Simulation summary

r²SCAN+rVV10 shifted to the HSE06 gap run on triclinic C13H14BrNO3S [P-1] finished: principal refractive index at 589 nm approximately along b* = 1.63, real part of the refractive index at 589 nm with the electric field 17° off the a axis = 1.82, 589 nm refractive index for polarization 9° off the c-axis = 1.94
r²SCAN+U shifted to the HSE06 gap run on triclinic Mn2FeAlO6 [P1] finished: refractive index at 589 nm in a direction 36° from the b axis = 2.46, 589 nm refractive index for polarization 44° off the c-axis = 2.63, real part of the refractive index at 589 nm with the electric field 18° off the a axis = 2.96
r²SCAN+rVV10 shifted to the HSE06 gap run on tetragonal FrMnAs [P4/nmm] finished: refractive index perpendicular to the c axis at 589 nm = 3.95, n (E ∥ c, λ = 589 nm) = 3.71
r²SCAN+U+rVV10 shifted to the HSE06 gap run on NaTlFeBr5 [C2/c] finished: real part of the refractive index at 589 nm with the electric field 27° off the a axis = 2.07, 589 nm refractive index for polarization 50° off the c-axis = 2.11, index of refraction along b at a wavelength of 589 nm = 2.18
r²SCAN+rVV10 shifted to the HSE06 gap run on monoclinic Rb6AuH3Cl2 [C2/m] finished: real part of the refractive index at 589 nm with the electric field 48° off the a axis = 1.76, 589 nm refractive index for polarization 34° off the c-axis = 1.79, index of refraction along b at a wavelength of 589 nm = 1.80
r²SCAN+U shifted to the HSE06 gap run on Cs2Fe2P3O8F7 [Aea2] finished: refractive index at 589 nm for light polarized along a = 1.59, index of refraction along b at a wavelength of 589 nm = 1.59, n (E ∥ c, λ = 589 nm) = 1.55
r²SCAN+rVV10 shifted to the HSE06 gap run on monoclinic KInP2S7 [C2] finished: index of refraction at 589 nm for light polarized perpendicular to the ab-plane = 2.30, index of refraction along b at a wavelength of 589 nm = 2.35, refractive index at 589 nm for light polarized along a = 2.38
r²SCAN+rVV10 shifted to the HSE06 gap run on rhombohedral K2Pd3PtSe6 [R-3m] finished: refractive index perpendicular to the c axis at 589 nm = 4.82, n (E ∥ c, λ = 589 nm) = 3.57
r²SCAN shifted to the HSE06 gap run on monoclinic ordered Cs1.5Na0.5MgPb [Pm] finished: 589 nm refractive index for polarization 39° off the c-axis = 2.98, index of refraction along b at a wavelength of 589 nm = 3.02, real part of the refractive index at 589 nm with the electric field 27° off the a axis = 2.67
r²SCAN shifted to the HSE06 gap run on monoclinic Ba2PtNpO6 [C2/m] finished: refractive index along a* (λ = 589 nm) = 2.23, n (E ∥ c, λ = 589 nm) = 2.68, index of refraction along b at a wavelength of 589 nm = 2.69
r²SCAN+rVV10 shifted to the HSE06 gap run on orthorhombic BaHgSe2 [Pmc21] finished: refractive index at 589 nm for light polarized along a = 2.73, index of refraction along b at a wavelength of 589 nm = 3.23, n (E ∥ c, λ = 589 nm) = 3.05
r²SCAN+rVV10 shifted to the HSE06 gap run on monoclinic LiSr2PuSe4 [P2/m] finished: real part of the refractive index at 589 nm with the electric field 37° off the a axis = 2.37, 589 nm refractive index for polarization 18° off the c-axis = 2.54, index of refraction along b at a wavelength of 589 nm = 2.64
r²SCAN shifted to the HSE06 gap run on tetragonal Hf2FePtSb2 [I-42d] finished: refractive index perpendicular to the c axis at 589 nm = 5.36, n (E ∥ c, λ = 589 nm) = 5.29
r²SCAN shifted to the HSE06 gap run on orthorhombic Cu2SiS3 [Imm2] finished: refractive index at 589 nm for light polarized along a = 2.95, index of refraction along b at a wavelength of 589 nm = 2.94, n (E ∥ c, λ = 589 nm) = 3.24
r²SCAN+rVV10 shifted to the HSE06 gap run on monoclinic C16H11NOS [Cc] finished: real part of the refractive index at 589 nm with the electric field 19° off the a axis = 1.70, index of refraction along b at a wavelength of 589 nm = 2.13, 589 nm refractive index for polarization 45° off the c-axis = 2.24
r²SCAN shifted to the HSE06 gap run on orthorhombic ordered Hf0.5Ti0.5O2 [P21212] finished: refractive index at 589 nm for light polarized along a = 2.32, index of refraction along b at a wavelength of 589 nm = 2.31, n (E ∥ c, λ = 589 nm) = 2.22 [measured: Hf0.5Ti0.5O2 (orthorhombic, Pbcn): refractive index = 2.08 (film, at 550 nm, as deposited, XPS Hf:Ti 0.48:0.52), refractive index = 2.2 (film, at 550 nm, annealed, XPS Hf:Ti 0.38:0.62)]